PBEsol gives tetragonal Al₄PAs₂Sb [I4̄, no. 82] a ΔEf of -0.4 eV atom⁻¹.
r2SCAN+rVV10 with HSE06 band edges gives Pt(001) on Sr-ended SrZrO₃(101) a Schottky barrier Φn of 2.33 eV.